Calculated properties

crystal; symmetry; system; functional; remark; result
triclinic Tl2PbPu3O12; P-1; -; r²SCAN+U; -; "distance to the convex hull 215 meV per atom; D_calc 8.41 g/cm^3"
Rb3CePr2Se6; C2/m; -; r²SCAN+rVV10; 4f levels left out; "distance to the convex hull 0.0 meV per atom; D_calc 4.86 g/cm^3; net magnetic moment excluding Pr 4f moments 1 μB per formula unit"
monoclinic InCrS3; P21/m; -; r²SCAN+rVV10; -; "main component V_zz of the EFG tensor at In 21.6 ×10²¹ V/m²; In quadrupolar asymmetry parameter η_Q 0.39; absolute value of the nuclear quadrupole coupling constant of indium 403 MHz; max. NQR freq. (In) 66.4 MHz; main component V_zz of the EFG tensor at Cr 0.68 ×10²¹ V/m²; Cr quadrupolar asymmetry parameter η_Q 0.94"
orthorhombic MnIrGa; Pnma; -; r2SCAN; -; bulk resistivity times mean free path along the axis where the product is largest 47.8 ×10⁻¹⁶ Ω m²
trigonal GdCrSO6; P-31c; -; r²SCAN+U; -; "mean Gd Bader volume 14.7 Å3; mean Cr Bader volume 7.8 Å3; mean S Bader volume 3.8 Å3; mean O Bader volume 12.1 Å3"
GeSi7; P-43m; -; HSE06 with spin–orbit coupling; -; "600 K intrinsic carrier concentration 4e+15 cm^-3; 900 K intrinsic carrier concentration 1.9e+17 cm^-3"
tetragonal Sr2GaTaO6; I4/m; 600 K; r2SCAN; -; isochoric heat capacity Cv 3.17 MJ/(m³ K)
cubic Sn6SiO8; F-43m; -; HISS; -; "isotropic Poisson ratio (VRH) 0.277; v_L (polycrystal) 3.865 km s⁻¹; S-wave velocity of the polycrystalline material 2.147 km s⁻¹; θ_D^el 269.9 K"
cubic ordered Mg0.75Zn0.25O; Pm-3m; +2% biaxial strain in (001), no Poisson relaxation; r2SCAN; -; "average nearest-neighbor distance 2.109 Å; shortest O–X distance (X in the first shell) 2.109 Å; maximum first-shell O–neighbour separation r_max 2.151 Å"
tetragonal Cs2CaH2F2; I4/mmm; -; r2SCAN; -; "unit cell dimension a 4.535 Å; c 15.39 Å; D_calc 3.629 g/cm^3; average nearest-neighbor distance 2.533 Å; shortest Ca–X distance (X in the first shell) 2.268 Å; maximum first-shell Ca–neighbour separation r_max 2.302 Å"
tetragonal Ba3Cu2Fe2O5Se2; I4/mmm; -; r2SCAN; -; "distance to the convex hull 9 meV per atom; cohesive energy 4.93 eV atom⁻¹; D_calc 6.40 g/cm^3"
tetragonal PrAuGa3; I4mm; -; r²SCAN+rVV10; -; bulk modulus B_0 96 GPa
O0.625Al0.25Si0.125 glass; -; point defect C_O, site-to-site average; HSE06; "this method failed its lab check; a learned potential made the glass; HSE06 spreads holes too much in silica"; "charge-state transition level (2-/-) referenced to the VBM 3.98 eV; charge-state transition level (2-/-) under the CBM 1.76 eV; charge-state transition level (0/2+) referenced to the VBM 2.69 eV; charge-state transition level (0/2+) under the CBM 3.04 eV; charge-state transition level (-/+) referenced to the VBM 2.93 eV; charge-state transition level (-/+) under the CBM 2.81 eV"
cubic ordered CdTe0.875Se0.125; F-43m; -; r²SCAN and r²SCAN+rVV10; signs depend on the cell's orientation; electro-optical coefficient r41 5.38 pm/V
tetragonal Au2Zn4Sn; P42/mnm; -; r2SCAN; -; "main component V_zz of the EFG tensor at Zn -5.99 ×10²¹ V/m²; Zn quadrupolar asymmetry parameter η_Q 0.62; absolute value of the nuclear quadrupole coupling constant of zinc 17.7 MHz; max. NQR freq. (Zn) 4.98 MHz; main component V_zz of the EFG tensor at Sn 11.4 ×10²¹ V/m²; Sn quadrupolar asymmetry parameter η_Q 0.56"
trigonal Mo2Pt3; P3m1; under 12 GPa pressure; LDA; -; electronic DOS in a window of about ±0.2 eV centered on the Fermi energy 0.842 states/eV per atom